Calculated properties

Q: What does r2SCAN+rVV10 give for amorphous hafnium lutetium aluminum oxynitride (Lu/(Hf+Lu+Al) = 0.16, Al/(Hf+Lu+Al) = 0.11, N/(N+O) = 0.5) (remark: a learned potential made the glass)?
A: The minimum thermal conductivity κ_min at 300 K from the Cahill model is 0.89 W/m-K, the high-temperature k_min from the Cahill model is 0.98 W/m-K, the longitudinal acoustic velocity is 4.71 km s⁻¹ and the S-wave velocity is 2.48 km s⁻¹.